B2 Co3 Tb1 in P6/mmm
functional: r2SCAN+rVV10
remark: 4f moments left out
net moment: 0.00 μB/formula unit

Sc2 Se2 Te1 in C2
functional: r2SCAN+rVV10
magnetic moment per formula unit: 0.00 μB